DFT results

compound & symmetry & theory & result \\
\hline
Ga2TeSe4 & C2/m & r²SCAN+D3(BJ) & volume of the unit cell 368.2 Å³; number of formula units Z 2 \\
ScMo$_{2}$O$_{6}$ & #14 & r2SCAN meta-GGA & unit cell volume (Z = 2) 204.1 Å³; volume per atom 11.34 Å³ \\